Calculated properties

r2SCAN run on AgSn (P63/mmc) finished: Ag 4d orbital occupancy per atom = 9.8, centre of gravity of the occupied Ag 4d states with respect to the Fermi energy = -5.36 eV, Sn 5s orbital occupancy per atom = 1.7, centre of gravity of the occupied Sn 5s states with respect to the Fermi energy = -7.08 eV, Sn 5p orbital occupancy per atom = 2.7, centre of gravity of the occupied Sn 5p states with respect to the Fermi energy = -2.84 eV
r2SCAN+rVV10 run on Y6WTe2 (P-62m, hexagonal) finished: Te 5p orbital occupancy per atom = 4.5, centre of gravity of the occupied Te 5p states with respect to the Fermi energy = -4.51 eV
r2SCAN+rVV10 run on Cs2LiRuBr6 (P-3m1, trigonal) finished: Cs 5p orbital occupancy per atom = 6.0, Cs 5p-band center vs. VBM (occupied states) = -7.76 eV, Ru 4d orbital occupancy per atom = 6.8, Ru 4d-band center vs. VBM (occupied states) = -2.23 eV, Br 4p orbital occupancy per atom = 5.5, Br 4p-band center vs. VBM (occupied states) = -2.67 eV
r2SCAN run on Pd5Au2Ga (I4/mmm, tetragonal) finished: Ga 4p orbital occupancy per atom = 2.0, centre of gravity of the occupied Ga 4p states with respect to the Fermi energy = -3.83 eV
r2SCAN run on Zr6P2S (C2/m) finished: Zr 4d orbital occupancy per atom = 3.1, centre of gravity of the occupied Zr 4d states with respect to the Fermi energy = -1.97 eV, P 3p orbital occupancy per atom = 3.7, centre of gravity of the occupied P 3p states with respect to the Fermi energy = -4.04 eV, S 3p orbital occupancy per atom = 4.4, centre of gravity of the occupied S 3p states with respect to the Fermi energy = -6.02 eV
r2SCAN run on La3Pt8Ge3 (C2/m, monoclinic) finished: La 5d orbital occupancy per atom = 2.1, centre of gravity of the occupied La 5d states with respect to the Fermi energy = -3.27 eV, La 4f orbital occupancy per atom = 0.2, centre of gravity of the occupied La 4f states with respect to the Fermi energy = -2.49 eV, Pt 5d orbital occupancy per atom = 9.0, centre of gravity of the occupied Pt 5d states with respect to the Fermi energy = -3.48 eV
r2SCAN+rVV10 run on SrSnSb2 (I4/mcm, tetragonal) finished: Sn 5s orbital occupancy per atom = 1.5, centre of gravity of the occupied Sn 5s states with respect to the Fermi energy = -7.64 eV, Sn 5p orbital occupancy per atom = 2.4, Sb 5s orbital occupancy per atom = 1.7, centre of gravity of the occupied Sb 5s states with respect to the Fermi energy = -8.86 eV, Sb 5p orbital occupancy per atom = 3.9
r2SCAN+U run on Sr4Bi4Mn2Nb4O23 (C2/m, monoclinic) finished: Nb 4d orbital occupancy per atom = 2.5, Nb 4d-band center vs. VBM (occupied states) = -4.76 eV, O 2p orbital occupancy per atom = 5.0, O 2p-band center vs. VBM (occupied states) = -3.18 eV